Calculations on cubic Bi1 La1 Pd1 [F-43m, cubic] with LDA yield a unit cell volume (12 atoms) of 312.7 Å³ and a volume per atom of 26.06 Å³. With MACE-MPA-0 (machine-learned potential), we obtain for Sn2Ge7C3 [P3m1] a unit cell volume of 231.3 Å³ and a number of formula units Z of 1. Calculations on rhombohedral In1 Sb1 Se2 Te1 [R3m, rhombohedral] with LDA yield a cell volume (hexagonal axes, Z = 3) of 402.5 Å³. With PBEsol, we obtain for tetragonal Ca1 Ga1 Pt2 Zn1 [P4/nmm, tetragonal] a unit-cell volume of 180.8 Å³ and a number of formula units Z of 2. With r2SCAN+rVV10, we obtain for hexagonal Mn1 N3 Ra3 [P6_3/m, hexagonal] a cell volume V of 339.8 Å³ and a number of formula units Z of 2. Calculations on trigonal Mo1 O6 W2 [P-31m, trigonal] with PBEsol yield a conventional cell volume of 96.84 Å³ and a number of formula units Z of 1. Calculations on trigonal Hg2 Mg1 S3 [P3m1, trigonal] with r2SCAN yield a conventional cell volume (Z = 2) of 299.1 Å³. Calculations on tetragonal Na2 Ra1 S4 Si1 [I-42m, tetragonal] with r2SCAN yield a unit cell volume of 405.5 Å³ and a number of atoms in the cell of 16. With r2SCAN, we obtain for tetragonal Fe5 Mn2 V1 [I4/mmm, tetragonal] a cell volume (16 atoms) of 197.6 Å³. Calculations on monoclinic Cl4 Na1 O1 Ta1 [C2, monoclinic] with BEEF-vdW yield a cell volume (Z = 2) of 349.1 Å³. With MACE-MPA-0 (machine-learned potential), we obtain for tetragonal Al1 Bi1 O3 [P4mm, tetragonal] a unit cell volume (5 atoms) of 61.88 Å³ and a volume per atom of 12.38 Å³. Calculations on monoclinic Ga1 Li5 S4 [P2_1/m, monoclinic] with r2SCAN yield a volume of the conventional unit cell of 335.4 Å³, a number of atoms in the cell of 20 and a volume per atom of 16.77 Å³. With r2SCAN+rVV10, we obtain for tetragonal Br4 Cs1 Pb1 Rb1 [I4mm, tetragonal] a volume of the conventional unit cell (14 atoms) of 598.8 Å³ and a volume per atom of 42.77 Å³. Calculations on CsLiHgF6 [P312] with r2SCAN yield a cell volume of 167.8 Å³ and a number of atoms in the cell of 9. Calculations on orthorhombic Ba1 O5 Ru1 Sr2 [Imm2, orthorhombic] with SevenNet-0 (machine-learned potential) yield a volume of the conventional unit cell (18 atoms) of 285.2 Å³. Calculations on orthorhombic Cu3 Ga1 Zr2 [Fmmm, orthorhombic] with MACE-MPA-0 (machine-learned potential) yield a unit cell volume of 767.8 Å³, a number of formula units Z of 8 and a volume per atom of 16.00 Å³. Calculations on tetragonal Hg1 S2 Sn1 [P-4m2, tetragonal] with r2SCAN yield a cell volume V (Z = 1) of 119.3 Å³. Calculations on H3B7O9 [C2] with PBE yield a unit cell volume of 998.3 Å³ and a number of atoms in the cell of 38. Calculations on triclinic Mg2 O3 S2 Zn3 [P1, triclinic] with MACE-MPA-0 (machine-learned potential) yield a cell volume V of 152.9 Å³ and a number of formula units Z of 1. Calculations on orthorhombic O4 Ta1 Ti1 [Cmmm, orthorhombic] with r2SCAN yield a volume of the conventional unit cell (12 atoms) of 134.8 Å³. Calculations on rhombohedral C2 Na1 O2 Ta1 Zr2 [R-3m, rhombohedral] with r2SCAN yield a cell volume (hexagonal axes, 24 atoms) of 291.8 Å³. Calculations on rhombohedral Ga2 Mg2 O5 [R3m, rhombohedral] with PBEsol+U yield a volume of the conventional unit cell (hexagonal axes, Z = 3) of 295.8 Å³. Calculations on Ti2MoCo [P4/mmm] with PBEsol yield a unit cell volume (Z = 1) of 56.06 Å³. With PBEsol, we obtain for trigonal Ni1 P2 Si1 [P3m1, trigonal] a cell volume (Z = 1) of 65.70 Å³.